Calculated properties

Sr₂CuZn intermetallic (space group Amm2); PET-MAD-S 1.6 (machine-learned potential); unit cell volume: 242.2 Å³; number of formula units Z: 2; volume per atom: 30.27 Å³
La₄C₂Br₅ (space group Immm); r2SCAN+rVV10; unit cell volume (Z = 2): 598.8 Å³
Cu₂ZnSiSe₂Te₂ (space group C2); r²SCAN; unit cell volume: 380.0 Å³; number of formula units Z: 2
SrAl2ZrO6 (space group P4/mmm); MACE-MPA-0 (machine-learned potential); unit-cell volume (10 atoms): 103.2 Å³
strontium silver tantalum sulfide (SrAgTaS₄) (space group P2₁/m); SevenNet-0 (machine-learned potential) (remark: doubtful: it relaxed to a cell whose proportions differ from the given one's by over 8%); unit cell volume (14 atoms): 391.3 Å³
Ba₃ZnAs₂O (space group P4/mmm); HSE06; cell volume V (7 atoms): 233.8 Å³; volume per atom: 33.40 Å³
elpasolite Cs₂LiLuCl₆; PET-OMAD-S+D3(BJ) (machine-learned potential); unit cell volume (40 atoms): 1029 Å³
RbPoF₅ (space group Ima2); r²SCAN; conventional cell volume: 480.5 Å³; number of atoms in the cell: 28; volume per atom: 17.16 Å³
Au₅BO₄ (space group P1); r²SCAN; unit cell volume: 1207 Å³; number of atoms in the cell: 80
indium aluminum phosphide (InAl₂P₃) (space group Imm2); GFN1-xTB (tight binding); unit-cell volume: 275.6 Å³; number of atoms in the cell: 12
Ti₂GeTc₃O₁₂ (space group I4₁md); r2SCAN+U; cell volume (72 atoms): 762.5 Å³
Cd₃TeS₂ (space group Cc); r²SCAN; volume of the conventional unit cell (24 atoms): 679.7 Å³
strontium yttrium antimonide (SrYSb) (space group I4/mmm); r2SCAN+rVV10; cell volume (Z = 4): 397.4 Å³
dimolybdenum nitride (space group I4₁/amd); r2SCAN+D3; unit-cell volume: 141.8 Å³; number of formula units Z: 4; volume per atom: 11.82 Å³
Tl (space group P63/mmc); PBEsol; cell volume (2 atoms): 57.32 Å³
magnesium copper telluride (MgCuTe₂) (space group Amm2); HSE06; volume of the unit cell: 203.5 Å³; number of formula units Z: 2
In₄Ga₂Sb₃As₃ (space group P4̄m2); r2SCANh; unit-cell volume (12 atoms): 351.6 Å³; volume per atom: 29.30 Å³
lead silver selenide (PbAg₂Se₂) (space group I4/mmm); MS2; volume of the unit cell (10 atoms): 224.1 Å³; volume per atom: 22.41 Å³
CoTeCl₅F (space group P1); r2SCAN+U; volume of the unit cell (8 atoms): 209.3 Å³; volume per atom: 26.16 Å³
HgIn intermetallic (space group R3̄m); PBEsol; cell volume (hexagonal axes, 6 atoms): 147.0 Å³
Sn₅GeS₂Se₂Te₂ (space group Cm); HSE06; cell volume: 675.0 Å³; number of formula units Z: 2; volume per atom: 28.12 Å³
Mn2Co21B6 (space group Fm-3m); PBE; unit-cell volume: 1129 Å³; number of atoms in the cell: 116; volume per atom: 9.730 Å³
MoRe₃ intermetallic (space group I4/mmm); MACE-MPA-0 (machine-learned potential); unit cell volume (8 atoms): 123.5 Å³
Ni₃RhGa₄ intermetallic (space group R3); PBEsol; conventional cell volume (hexagonal axes, Z = 3): 303.8 Å³